DFT results

[r2SCAN] CaMg6Zn6 [P6/mmm]: bulk modulus = 55 GPa
[r2SCAN] MnCo5Ga6 [Immm]: highest spin moment in any atom-centred sphere = 3.36 Bohr magnetons
[r2SCAN+rVV10] amorphous tin zinc oxide (Zn/(Sn+Zn) = 0.32) (remark: a learned potential made the glass): electronic dielectric constant εel = 4.27, ε(0) = 13.8
[M05] Mg3Y2Si3N8 [Pm]: calculated widest band gap in the vicinity of the Fermi level = 3.523 eV, calculated highest occupied to lowest unoccupied eigenvalue gap = 3.523 eV
[HSE06] Pb6CdSe7 [I4/mmm]: cell parameter a = 4.342 Å, lattice parameter c = 42.59 Å, calculated density = 7.892 g/cm³, nearest-neighbor distance averaged over all atoms = 2.921 Å, minimum first-shell distance around Cd = 2.758 Å, largest Cd–ligand distance in the first coordination shell = 3.071 Å
[r2SCAN] CoAl6Si2 [P-62m]: average interband dielectric loss factor ε″ over the 800–2500 nm band = 35
[r2SCAN with HSE06 band edges] Lu3Ga5O12 garnet, chlorine incorporated on the oxygen sublattice (Cl_O), defect formation energy minimized over growth conditions: formation energy (charge -1, Fermi level at VBM) = 8.50 eV
[r2SCAN+U+rVV10] MnS2O6F2 [P-3]: 11 component of the elastic stiffness tensor in Voigt notation = 43.8 GPa, 12 component of the elastic stiffness tensor in Voigt notation = 3.4 GPa, 13 component of the elastic stiffness tensor in Voigt notation = 14.9 GPa, 33 component of the elastic stiffness tensor in Voigt notation = 27.9 GPa, 44 component of the elastic stiffness tensor in Voigt notation = 14.4 GPa, 14 component of the elastic stiffness tensor in Voigt notation = -6.5 GPa